Computed values

We ran r2SCAN+rVV10 on MgMnSe₂ (No. 160) (temp. 300 K) and found that its 50% thermal conductivity accumulation frequency is 40 cm^-1 and its 90% thermal conductivity accumulation frequency is 90 cm^-1.